DFT results

Zn3Cd2In2S8 [F222] by PET-OMAD-S (machine-learned potential) -> E_f -0.67 eV per atom